Simulation summary

| crystal | space group | case | method | result |
|---|---|---|---|---|
| Zn2V3 | No. 139 | - | r2SCAN | bulk elastic modulus 120 GPa |
| Hf3ZrS8 | R-3m | holes | HSE06 with spin–orbit coupling | absolute Seebeck coefficient S(T = 900 K) at doping level N = 1e+18 cm⁻³ 725 uV/K; absolute Seebeck coefficient S(T = 900 K) at doping level N = 1e+19 cm⁻³ 527 uV/K; absolute Seebeck coefficient S(T = 900 K) at doping level N = 1e+20 cm⁻³ 329 uV/K; absolute Seebeck coefficient S(T = 900 K) at doping level N = 1e+21 cm⁻³ 142 uV/K |
| Ag3K3P2 | No. 166 | - | r²SCAN+D4 | ε(0) 11.9 |
| La3Ag | Imm2 | - | r2SCAN | hyperbolic bandwidth 0.00 eV; mean interband ε″ (800–2500 nm) 64 |
| Cu2RhO6Se | No. 15 | - | r²SCAN+U | cell volume per atom 11.1 Å³/atom |
| Fm-3m SrTe(100) on R-3m Ba3As2O8(01-12) | - | - | r²SCAN+rVV10 | work of separation 0.549 J/m2; minimum interfacial distance 2.48 Å; interface dipole barrier 1.16 eV |
| ordered K0.5Na0.5GeCl3 | No. 15 | - | r²SCAN+rVV10 shifted to the HSE06 gap | index of refraction at 589 nm for light polarized 26° from the c-axis 1.80; b-axis refractive index at 589 nm 1.80; principal refractive index at 589 nm (55° from a) 1.83 |
| B3P2Sb | No. 156 | +1.5% biaxial strain in the (0001) plane | sX-LDA | computed smallest valence-to-conduction band gap at the same k-point 1.682 eV |